Computed values

Q: What does DFT-r2SCAN give for barium gallium silicide (Ba$_{3}$Ga$_{3}$Si$_{2}$) (space group Cmcm)?
A: The resistivity–mean free path product along the worst axis is 124 ×10⁻¹⁶ Ω m².

Task: estimate the DFT-r2SCAN result for intermetallic HoCuIn (space group P$\bar{6}$2m).
Answer: resistivity–mean free path product along the worst axis 40.1 ×10⁻¹⁶ Ω m²

Q: What does DFT-r2SCAN give for Ba3Pt3Ga (space group C2/m)?
A: The resistivity–mean free path product along the worst axis is 59.8 ×10⁻¹⁶ Ω m².

Q: What does DFT-r2SCAN give for Ti4ZnBi (space group Cmmm)?
A: The resistivity–mean free path product along the worst axis is 30.0 ×10⁻¹⁶ Ω m².

Q: What does DFT-r2SCAN give for ScBC (space group P63/mmc)?
A: The resistivity–mean free path product along the worst axis is 19.5 ×10⁻¹⁶ Ω m².

Q: What does DFT-r2SCAN give for calcium gallium silicide (Ca$_{3}$Ga$_{2}$Si$_{3}$) (space group Cmcm)?
A: The resistivity–mean free path product along the worst axis is 38.0 ×10⁻¹⁶ Ω m².

Q: What does DFT-r2SCAN give for intermetallic Rh$_{2}$TaIn (space group Pmmm)?
A: The resistivity–mean free path product along the worst axis is 24.0 ×10⁻¹⁶ Ω m².

Q: What does DFT-r2SCAN give for intermetallic CaRuPd$_{2}$Ga$_{4}$ (space group R$\bar{3}$m)?
A: The resistivity–mean free path product along the worst axis is 56.3 ×10⁻¹⁶ Ω m².

Q: What does DFT-r2SCAN give for intermetallic ScRh$_{4}$ZnAl$_{2}$ (space group P4/mmm)?
A: The resistivity–mean free path product along the worst axis is 24.2 ×10⁻¹⁶ Ω m².

Task: estimate the DFT-r2SCAN result for Hf5Sn3Ge (space group P63/mcm).
Answer: resistivity–mean free path product along the worst axis 32.0 ×10⁻¹⁶ Ω m²

Task: estimate the DFT-r2SCAN result for LaTa2Co9 (space group R-3m).
Answer: resistivity–mean free path product along the worst axis 46.0 ×10⁻¹⁶ Ω m²

Q: What does DFT-r2SCAN give for Zr$_{3}$As$_{2}$P (space group P$\bar{3}$m1)?
A: The resistivity–mean free path product along the worst axis is 15.1 ×10⁻¹⁶ Ω m².